Computed values

## Pb₃S₂Se₄Sn₃ (space group C2, No. 5)
r2SCAN results
remark: doubtful: the cells may differ in a second way, such as a distortion that only some of them made, so their differences needn't come from the stated change
cell volume V (Z = 2): 666.9 Å³

## NiZn3 (space group I4/mmm)
r2SCAN results
cell volume V (16 atoms): 201.0 Å³
volume per atom: 12.56 Å³

## CsNaMoS4 (space group P21/m)
r2SCAN+rVV10 results
cell volume V (14 atoms): 396.1 Å³
volume per atom: 28.29 Å³

## Ga₂OTi₆ (space group Fm-3m, No. 225)
SG4 results
cell volume V (36 atoms): 519.9 Å³

## Cs6OI2 (space group P4/mnc)
PBE results
cell volume V (18 atoms): 1078 Å³
volume per atom: 59.90 Å³

## B₂NP (space group P3m1, No. 156)
LDA results
cell volume V: 34.33 Å³
number of formula units Z: 1

## ZrTiSe4 (space group P2/m)
LDA results
cell volume V: 129.5 Å³
number of formula units Z: 1

## MgNiP2O7 (space group C2)
r2SCAN+U results
cell volume V (Z = 4): 474.3 Å³

## Cu₂MoTi (space group Pmmm, No. 47)
PBEsol results
cell volume V: 53.58 Å³
number of atoms in the cell: 4
volume per atom: 13.40 Å³

## GaMgYZn (space group F-43m, No. 216)
LDA results
cell volume V: 299.3 Å³
number of formula units Z: 4

## CoMo (space group Pmma, No. 51)
HSE06 results
cell volume V: 49.64 Å³
number of atoms in the cell: 4

## CuP2SbSe6 (space group P-31c)
PET-OMat-S+D3(BJ) (machine-learned potential) results
cell volume V (20 atoms): 468.3 Å³

## FeSe2 (space group Pa-3)
LDA results
cell volume V: 179.5 Å³
number of formula units Z: 4

## AsIn₂Sb (space group P-4m2, No. 115)
r2SCAN results
cell volume V: 127.3 Å³
number of formula units Z: 1

## AlNi (space group R-3m, No. 166)
EAM (force field) results
remark: doubtful: it relaxed to a cell whose proportions differ from the given one's by over 8%
cell volume V (hexagonal axes): 82.86 Å³
number of atoms in the cell: 6

## Pd₃Se₅Te (space group P3m1, No. 156)
BEEF-vdW results
cell volume V: 197.1 Å³
number of formula units Z: 1